Within r2SCAN+rVV10, CdS (space group Pmmn) (at 300 K) is found to have a phonon frequency at 50% of cumulative κ$_{lat}$ (grain size 100 nm) of 40 1/cm and a phonon frequency at 90% of cumulative κ$_{lat}$ (grain size 100 nm) of 107 1/cm.

Within r2SCAN+rVV10, GaAlS$_{3}$ (space group Cmc2$_{1}$, no. 36) (at 600 kelvin) is found to have a phonon frequency at 50% of cumulative κ$_{lat}$ (grain size 100 nm) of 82 1/cm and a phonon frequency at 90% of cumulative κ$_{lat}$ (grain size 100 nm) of 175 1/cm.

Within r²SCAN, Sr$_{3}$BiO$_{3}$Cl$_{3}$ (space group Pnma, no. 62) (at 300 kelvin) is found to have a phonon frequency at 50% of cumulative κ$_{lat}$ (grain size 100 nm) of 37 1/cm and a phonon frequency at 90% of cumulative κ$_{lat}$ (grain size 100 nm) of 164 1/cm.

Within r2SCAN+rVV10, Ba2CaIn2As4 (space group C2/m) (at 600 K) is found to have a phonon frequency at 50% of cumulative κ$_{lat}$ (grain size 100 nm) of 40 1/cm and a phonon frequency at 90% of cumulative κ$_{lat}$ (grain size 100 nm) of 99 1/cm.

SrPtO$_{3}$ (space group Cmcm, no. 63) (at 600 kelvin) was studied in r²SCAN, where its phonon frequency at 50% of cumulative κ$_{lat}$ (grain size 100 nm) equals 122 1/cm and its phonon frequency at 90% of cumulative κ$_{lat}$ (grain size 100 nm) equals 378 1/cm.

Within r2SCAN+rVV10, Ag$_{2}$CdSiTe$_{3}$Se (space group Cm, no. 8) (at 300 kelvin) is found to have a phonon frequency at 50% of cumulative κ$_{lat}$ (grain size 100 nm) of 27 1/cm and a phonon frequency at 90% of cumulative κ$_{lat}$ (grain size 100 nm) of 84 1/cm.

magnesium metasilicate post-perovskite (space group Cmcm, no. 63) (at 300 kelvin) was studied in r²SCAN, where its phonon frequency at 50% of cumulative κ$_{lat}$ (grain size 100 nm) equals 251 1/cm and its phonon frequency at 90% of cumulative κ$_{lat}$ (grain size 100 nm) equals 533 1/cm.

Within r²SCAN, Cd$_{2}$Si$_{2}$AsP$_{3}$ (space group C2, no. 5) (at 600 kelvin) is found to have a phonon frequency at 50% of cumulative κ$_{lat}$ (grain size 100 nm) of 48 1/cm and a phonon frequency at 90% of cumulative κ$_{lat}$ (grain size 100 nm) of 171 1/cm.